DFT results

Task: estimate the DFT (r2SCAN) result for tetragonal ZrTiGe2Sb2 in P4mm, tetragonal.
Answer: spectral reflectance R(λ) at 450 nm 53 %, spectral reflectance R(λ) at 550 nm 53 %, spectral reflectance R(λ) at 633 nm 51 % and spectral reflectance R(λ) at 650 nm 49 %

Q: What does DFT (r2SCAN) give for tetragonal CaAuZnGe2 in I-4m2, tetragonal?
A: The spectral reflectance R(λ) at 450 nm is 52 %, the spectral reflectance R(λ) at 550 nm is 46 %, the spectral reflectance R(λ) at 633 nm is 44 % and the spectral reflectance R(λ) at 650 nm is 44 %.

Task: estimate the DFT (r2SCAN) result for tetragonal Ta6ReTc in I4/mmm, tetragonal.
Answer: spectral reflectance R(λ) at 450 nm 50 %, spectral reflectance R(λ) at 550 nm 50 %, spectral reflectance R(λ) at 633 nm 58 % and spectral reflectance R(λ) at 650 nm 60 %

Q: What does DFT (r2SCAN) give for orthorhombic Au4Zn2In in Cmcm, orthorhombic?
A: The spectral reflectance R(λ) at 450 nm is 77 %, the spectral reflectance R(λ) at 550 nm is 76 %, the spectral reflectance R(λ) at 633 nm is 79 % and the spectral reflectance R(λ) at 650 nm is 79 %.